First-principles data

DFT (PBEsol) predicts that Ga2SbPAs2 (space group I-4m2, no. 119) has a unit-cell volume (12 atoms) of 297.3 Å³.
vdW-DF-cx predicts that KLiSe (space group P4/nmm) has a unit-cell volume of 146.7 Å³, a number of atoms in the cell of 6 and a volume per atom of 24.45 Å³.
DFT (PBE) predicts that LiTlSnAs2 (space group P-4m2, no. 115) has a unit-cell volume of 149.7 Å³ and a number of atoms in the cell of 5.
r2SCAN meta-GGA gives Hf2In5 (space group P4/mbm, no. 127) a unit-cell volume of 325.4 Å³ and a number of atoms in the cell of 14.
r2SCAN meta-GGA gives GeSiO4 (space group Pmmm, no. 47) a unit-cell volume of 102.9 Å³ and a number of formula units Z of 2.
DFT (PBEsol) predicts that Al3NPAs (space group Cm, no. 8) has a unit-cell volume (24 atoms) of 414.8 Å³.
r²SCAN+rVV10 predicts that CoTeI (space group C2/m) has a unit-cell volume (12 atoms) of 312.5 Å³.
r2SCAN meta-GGA gives L11 NiCu (space group R-3m, no. 166) a unit-cell volume (hexagonal axes) of 65.28 Å³ and a number of atoms in the cell of 6.
r2SCAN meta-GGA gives La2Bi2O4SeS (space group Pm, no. 6) a unit-cell volume of 207.8 Å³, a number of formula units Z of 1 and a volume per atom of 20.78 Å³.
revPBE gives InCuO (space group Aem2, no. 39) a unit-cell volume of 443.4 Å³ and a number of atoms in the cell of 24.
PET-OMat-S (machine-learned potential) predicts that ScZrCo2In (space group Cmmm, no. 65) has a unit-cell volume of 341.4 Å³ and a number of atoms in the cell of 20.
r2SCAN meta-GGA gives KPt4As (space group Cmcm) a unit-cell volume (24 atoms) of 481.0 Å³.
PET-OMat-S (machine-learned potential) gives Pt7Si (space group Fm-3m) a unit-cell volume (32 atoms) of 490.5 Å³.
PET-OMat-S (machine-learned potential) predicts that InSn (space group P4/mmm, no. 123) has a unit-cell volume (Z = 1) of 56.01 Å³.
r2SCAN meta-GGA predicts that La2Pt2SiAs (space group Imm2, no. 44) has a unit-cell volume (Z = 2) of 270.1 Å³ and a volume per atom of 22.51 Å³.
r2SCAN meta-GGA predicts that TaNb3V (space group Cm, no. 8) has a unit-cell volume of 171.3 Å³ and a number of atoms in the cell of 10.
DFT-LDA gives LiZn2GaS4 (space group I-42m, no. 121) a unit-cell volume of 300.7 Å³ and a number of formula units Z of 2.
r2SCAN meta-GGA predicts that Ag4CrF7 (space group P21) has a unit-cell volume (Z = 2) of 335.3 Å³.
r2SCAN meta-GGA gives Cu6MnTaS8 (space group P-4m2, no. 115) a unit-cell volume (Z = 1) of 322.9 Å³.
r²SCAN+rVV10 gives Y4ZnTe3 (space group Cmcm, no. 63) a unit-cell volume (Z = 4) of 881.9 Å³.
HSE06 hybrid DFT gives antiperovskite Ca3SnO (space group Pm-3m) a unit-cell volume of 112.8 Å³, a number of formula units Z of 1 and a volume per atom of 22.57 Å³.
DFT (PBEsol) predicts that CaCu2Ge2 (space group I4/mmm) has a unit-cell volume (Z = 2) of 169.5 Å³.
r2SCAN meta-GGA gives Li3YI6 (space group C2, no. 5) a unit-cell volume (Z = 2) of 688.0 Å³.
r2SCAN meta-GGA gives MgPbZn2Te4 (space group P-4m2, no. 115) a unit-cell volume of 272.4 Å³ and a number of atoms in the cell of 8.
r2SCAN meta-GGA predicts that Sc3CuGa2 (space group P-3m1) has a unit-cell volume (12 atoms) of 217.8 Å³.
r2SCAN meta-GGA gives TaTi2Ni3Al18 (space group C2, no. 5) a unit-cell volume of 711.2 Å³ and a number of formula units Z of 2.
DFT (PBE) predicts that Zn2STe (space group R3m) has a unit-cell volume (hexagonal axes, 12 atoms) of 293.5 Å³.
PET-OMat-S (machine-learned potential) predicts that CdCuS2 (space group P3m1, no. 156) has a unit-cell volume of 86.18 Å³, a number of formula units Z of 1 and a volume per atom of 21.54 Å³.
DFT (PBEsol) gives hexagonal Ti3Sn a unit-cell volume of 138.8 Å³, a number of atoms in the cell of 8 and a volume per atom of 17.35 Å³.
MACE-MPA-0 (machine-learned potential) predicts that Y2CoPd3 (space group R-3m) has a unit-cell volume (hexagonal axes) of 333.6 Å³ and a number of atoms in the cell of 18.
r2SCAN meta-GGA gives HfTa2O7 (space group C2/c) a unit-cell volume (40 atoms) of 487.6 Å³.
MACE-MPA-0+D3(BJ) (machine-learned potential) predicts that Li4In3GaSe8 (space group R3m, no. 160) has a unit-cell volume (hexagonal axes) of 1196 Å³, a number of atoms in the cell of 48 and a volume per atom of 24.92 Å³.